With revPBE, we obtain for osbornite (TiN) a near-Fermi-level density of states (DOS, window half-width ≈ 0.4 eV) of 0.399 states/eV per atom.
With hybrid DFT (HSE06), we obtain for AlBN2 [R-3m, No. 166] a theoretical smallest direct band-gap energy Eg,dir of 5.67 eV, a density ρ of 2.94 g cm⁻³ and an energy relative to the most stable decomposition products of 405 meV per atom.
Calculations on NaNCO [R3m, No. 160] (biaxial ε∥ = -1.5%, (0001) plane) with DFT (PBEsol) yield a lowest ω_opt(Γ) (< 0 if imaginary) of 120.7 1/cm.
With DFT (PBEsol), we obtain for the cation-first Mg2Cd2Se3Te/In2PAs heterojunction with As–Zn pairs at −0.6% substrate strain an abs(ε_barrier) of 2.88 %.
Calculations on NaOH [P21/m, No. 11] with r²SCAN+rVV10 yield a net magnetization of 0.00 μ_B/atom.
With DFT (r2SCAN), we obtain for GePoO4 [I41/a, No. 88] a formation enthalpy of -1.45 eV atom⁻¹.
Calculations on half-Heusler ScNiBi (temperature: 300, carriers: electrons, doping: 19) with DFT (r2SCAN) yield an electron mobility μe at room temperature along the second-highest-mobility axis (AMSET) of 159 cm² V⁻¹ s⁻¹, an AMSET n-type conductivity at room temperature for n = 10¹⁹ cm⁻³ of 174 S/cm, a conduction-band deformation potential of 0.7 eV, an ε∞ (AMSET input) of 19.5 and a static dielectric constant used in AMSET of 23.6.
Calculations on L12 ScGa3 [Pm-3m, No. 221] (biaxial ε∥ = -2.25%, (111) plane) with DFT (PBEsol) yield a lowest ω_opt(Γ) (< 0 if imaginary) of 130.8 1/cm, an ab-plane electron-phonon resistivity at room temperature of 11.71 μΩ·cm, a c-axis resistivity due to electron-phonon scattering at room temperature of 10.98 μΩ·cm and an electron mean free path (EMFP) at room temperature of 9.384 nm.